CrIr2 (Fmmm)
functional: r2SCAN meta-GGA
unit cell volume (Z = 4): 159.7 Å³
volume per atom: 13.30 Å³

silicon disulfide (SiS2) (P21/c)
functional: r2SCAN+rVV10
cell volume V: 274.5 Å³
number of atoms in the cell: 12
volume per atom: 22.87 Å³

ScZrRh2 (Fm-3m)
functional: r2SCAN meta-GGA
unit cell volume (16 atoms): 275.3 Å³

W2MoTe6 (P-6m2)
functional: r2SCAN+rVV10
cell volume V: 239.0 Å³
number of atoms in the cell: 9